Simulation summary

We ran r2SCAN with HSE06 band edges on Mg on Al's site in BaSr2AlO4F (space group I4/mcm) (remark: further charges may be stable) and found that its unpaired electron count at charge 0 is 1 and its unpaired electron count at charge -1 is 0.00. We ran r2SCAN with HSE06 band edges on a v_Sb center in trigonal ScTiSbO6 (space group P-31c) and found that its unpaired electron count at charge -5 is 0.00. When O on F's site in PtF4 (space group Fdd2) (site 16b at 0.12 0.09 0.26) is calculated with r2SCAN with HSE06 band edges, the unpaired electron count at charge +1 is 0.00, the unpaired electron count at charge 0 is 1 and the unpaired electron count at charge -1 is 0.00. When a v_O center in xenotime terbium phosphate is calculated with r2SCAN with HSE06 band edges (remark: further charges may be stable), the unpaired electron count at charge +2 is 0.00, the unpaired electron count at charge 0 is 0.00 and the unpaired electron count at charge -1 is 1. When a v_Ba center in rhombohedral BaMg3(CO3)4 (space group R32) is calculated with r2SCAN with HSE06 band edges (remark: further charges may be stable), the unpaired electron count at charge -1 is 1 and the unpaired electron count at charge -2 is 0.00. When a v_Ga center in rhombohedral ordered Ga0.8Al0.2Sb (space group R3m) (site 3a at 0 0 0) is calculated with r2SCAN+rVV10 with HSE06 band edges (remark: further charges may be stable), the unpaired electron count at charge -2 is 1 and the unpaired electron count at charge -3 is 0.00. We ran r2SCAN with HSE06 band edges on a Ce_In center in luzonite-type In0.25Ga0.75N (remark: further charges may be stable) and found that its unpaired electron count at charge +1 is 0.00 and its unpaired electron count at charge 0 is 1. When a N_S center in orthorhombic ScInS3 (space group Cmc21) (site 4a at 0 0.39 0.68) is calculated with r2SCAN+rVV10 with HSE06 band edges (remark: further charges may be stable), the unpaired electron count at charge 0 is 1 and the unpaired electron count at charge -1 is 0.00. We ran r2SCAN+rVV10 with HSE06 band edges on a Li_Cd center in tetragonal rubidium tetrachlorocadmate (space group I4/mmm) (remark: further charges may be stable) and found that its unpaired electron count at charge 0 is 1 and its unpaired electron count at charge -1 is 0.00. We ran r2SCAN+rVV10 with HSE06 band edges on a Li_Sr center in orthorhombic ordered Sr0.25Ca0.75Te (space group Cmmm) (remark: further charges may be stable) and found that its unpaired electron count at charge 0 is 1 and its unpaired electron count at charge -1 is 0.00. We ran r2SCAN with HSE06 band edges on Cd on Se's site in CdBeSe2 (space group Pna21) (site 4a at 0.05 0.6 0.66) and found that its unpaired electron count at charge +2 is 0.00, its unpaired electron count at charge +1 is 1, its unpaired electron count at charge 0 is 0.00 and its unpaired electron count at charge -1 is 1. We ran r2SCAN with HSE06 band edges on Zn on Se's site in Zn3BeSe4 (space group P-43m) and found that its unpaired electron count at charge +2 is 0.00, its unpaired electron count at charge +1 is 1, its unpaired electron count at charge 0 is 0.00, its unpaired electron count at charge -1 is 1 and its unpaired electron count at charge -2 is 0.00.